Simulation summary

formula, space group, system, functional, remark, result
non-crystalline Ti₀.₈₂Al₀.₁₈O₁.₉₁, -, -, DFT (r2SCAN), a learned potential made the glass, dielectric constant κ (static) 25.212
PdF2-type magnesium difluoride, -, -, DFT (r2SCAN), -, occupation n_2p per F atom 5.8; band center ε_2p − E_VBM of occupied F states -1.64 eV
Li4GeIrO6, C2, -, DFT (r2SCAN), -, zz component of the Ge electric-field-gradient tensor in its principal axis system 1.93 ×10²¹ V/m²; asymmetry parameter of the electric field gradient at Ge 0.44; Ge quadrupolar coupling constant CQ (absolute value) 9.14 MHz; highest pure quadrupole resonance frequency of germanium 1.50 MHz
LaBi₂Sb₂, "Cmcm, no. 63", "(100) slab, slab thickness = 9.0 Å", DFT-PBEsol, -, vacuum work function 3.8 eV